Within r²SCAN, TiIrBe2 in Fm-3m is found to have a cell volume V (16 atoms) of 181.1 Å³.
Within PBEsol, Rh₃NiGa₂ in Cmmm, #65 is found to have a cell volume V (Z = 2) of 155.4 Å³.
Within PET-OMat-S (machine-learned potential), hexagonal perovskite BaNiO₃ is found to have a cell volume V (10 atoms) of 136.2 Å³.
Within SevenNet-0 (machine-learned potential), SnZnO₂ in I4₁/amd, #141 is found to have a cell volume V of 217.4 Å³ and a number of atoms in the cell of 16.
Within PET-OMat-S (machine-learned potential), Hf2NbN3 in Immm is found to have a cell volume V (Z = 2) of 137.6 Å³.
Within SCAN, BSb in F4̄3m, #216 is found to have a cell volume V (8 atoms) of 145.3 Å³ and a volume per atom of 18.16 Å³.
Within r²SCAN, IrCu₃ in Pmm2, #25 is found to have a cell volume V (Z = 1) of 49.40 Å³.
RaBiCuS3 in P4/nmm was studied in r²SCAN, where its cell volume V (12 atoms) equals 297.7 Å³.
SrTa₂S₄O₂ in C2, #5 was studied in MACE-MPA-0 (machine-learned potential), where its cell volume V equals 369.7 Å³, its number of atoms in the cell equals 18 and its volume per atom equals 20.54 Å³.
Within PBE, rocksalt RbCl in Fm3̄m, #225 is found to have a cell volume V of 302.6 Å³ and a number of atoms in the cell of 8.
TlNd(SeO₄)₂ in C2/m, #12 was studied in r²SCAN, where its cell volume V equals 455.0 Å³ and its number of atoms in the cell equals 24.
Within r²SCAN, Sr2SnS3F2 in Pnma is found to have a cell volume V (Z = 4) of 673.9 Å³.
Li₂CoGeS₄ in Pc, #7 was studied in r²SCAN, where its cell volume V (16 atoms) equals 317.3 Å³ and its volume per atom equals 19.83 Å³.
Pb₂SnSe₂Te in I4mm, #107 was studied in PBEsol, where its cell volume V equals 354.5 Å³ and its number of atoms in the cell equals 12.
Ga₆P₅As in C2, #5 was studied in MACE-MPA-0 (machine-learned potential), where its cell volume V equals 511.5 Å³ and its number of atoms in the cell equals 24.
Within LDA, K2W2O7 in P21/c is found to have a cell volume V (Z = 2) of 302.0 Å³ and a volume per atom of 13.73 Å³.
Within r²SCAN+D3(BJ), CaTiBr₅ in C2/c, #15 is found to have a cell volume V of 852.1 Å³ and a number of atoms in the cell of 28.
Within HSE06, HfZr₅P₂As₂ in Cm, #8 is found to have a cell volume V of 397.3 Å³, a number of atoms in the cell of 20 and a volume per atom of 19.87 Å³.
Within r²SCAN+rVV10, Zr₂MoO₇ in P1̄, #2 is found to have a cell volume V of 504.0 Å³, a number of atoms in the cell of 40 and a volume per atom of 12.60 Å³.
Within r²SCAN, VSiF6 in Fm-3m is found to have a cell volume V (32 atoms) of 425.0 Å³.
Within optB86b-vdW, Rh₂CuPb in Fm3̄m, #225 is found to have a cell volume V of 246.0 Å³, a number of formula units Z of 4 and a volume per atom of 15.37 Å³.
PtRhNiAl3 in I4/mmm was studied in PET-OMAD-S (machine-learned potential), where its cell volume V (Z = 4) equals 313.0 Å³.
Within PET-MAD-S 1.6 (machine-learned potential), Ra2SH2 in I4/mmm is found to have a cell volume V of 254.8 Å³ and a number of formula units Z of 2.
Nd(OH)3 in P63/m was studied in r²SCAN+rVV10, where its cell volume V equals 131.9 Å³ and its number of formula units Z equals 2.